According to HSE06, monoclinic KTl3V2Cl9 in C2/m has a sizes of the largest moments within atomic spheres (V) of 2.08 μB. According to BLYP, MAX-phase V2GaC (remark: doubtful: it includes the strain energy of another functional's geometry) has an energy relative to the R3m structure of -17.94 meV/atom. According to r2SCAN+rVV10, monolayer WSSe (S side down) contacted by W(100) has a unrelaxed work of separation of 1.977 J/m², a spacing of 2.23 Å, a work function of the contact of 4.211 eV and a change of vacuum level on adding the sheet of -0.376 eV. At the r2SCAN with HSE06 band edges level, Fe on Be's site in orthorhombic BeSiN2 in Pna21 (in the growth that favours it most) shows a formation energy with Fermi level in mid gap of 2.03 eV. According to SevenNet-0 (machine-learned potential), rhombohedral VRuCoSi3 in R3m (biaxial ε∥ = +1%, (0001) plane) has a volume of 14 Å³ per atom. According to r2SCAN, the (100) surface of InAl4As3Sb2 in C2 (14.1 Å film) (remark: doubtful: this method may have relaxed the cell to another structure than the given one) has a surface electron affinity of 4.6 eV. At the r2SCAN level, orthorhombic Ba5Ru3O12 in Pnma shows a volume of 16 Å³ per atom. At the r2SCAN level, the 3d core orbital of tin in cubic Pb7SnTe8 in Fm-3m (reference: white tin, in space group 141) shows a binding energy from the valence band top of 485.70 eV, a binding energy shift of 0.80 eV, an initial state part of the shift of 0.23 eV and a screening part of the shift of 0.57 eV. At the r2SCAN level, orthorhombic YInS3 in Ama2 shows a powder d of 8.66 pm/V, a largest d with pump and harmonic polarised alike of 12.8 pm/V and a Miller ratio of 0.128 pm/V. At the r2SCAN level, orthorhombic YHf3N3 in Pnnm shows a net moment of 0.0 μB per atom. According to r2SCAN, the (111) surface of MnCuSb in F-43m (ending in Sb over Cu) has a work function of 5.1 eV. At the r2SCAN with HSE06 band edges level, the Mg_Al defect in orthorhombic MgAl2S4 (magnesium thioaluminate) in Pnma (crystallographic site 4a located at 0, 0, 0) (remark: further charges may be stable) shows a zero phonon line (electron capture at charge 0) of 3.29 eV, a relaxation energy (electron capture at charge 0) of 0.63 eV, a mean phonon energy (electron capture at charge 0) of 37 meV, a lower bound on the Huang Rhys factor (electron capture at charge 0) of 17.2, a classical barrier to nonradiative capture (electron capture at charge 0) of 2.83 eV and an emission peak if radiative (electron capture at charge 0) of 2.66 eV.